Crystal	Space group	Theory	Result	experiment
Nb3 Te4	P6_3/m	r2SCAN, quasi-harmonic to first order, at constant pressure, with the electrons' part, if any	r2SCAN isobaric heat capacity at 300 K 170.8 J/(mol K)	-
Ga1 Ge1 Mn2	I4mm	PBEsol+DMFT	electronic specific heat coefficient Cel/T 11.568 mJ/(mol K²)	-
titanium(III) sulfide (Ti2S3)	C2/c	DFT-r2SCAN	hull distance 47 meV/atom; cohesive energy 5.24 eV/atom; density of states at the Fermi level 0.56 per eV per atom; Sommerfeld constant without mass enhancement 6.60 mJ/(mol K²); calculated density 3.65 g/cc	Ti2S3 (phase not stated): density = 3.58 g/cm³
Ag1 Pd1 Pt6	Amm2	DFT-r2SCAN	hull distance 69 meV/atom; cohesive energy 5.10 eV/atom; density of states at the Fermi level 1.47 per eV per atom; Sommerfeld constant without mass enhancement 27.68 mJ/(mol K²); calculated density 18.55 g/cc; formation energy with SOC 0.032 eV/atom	-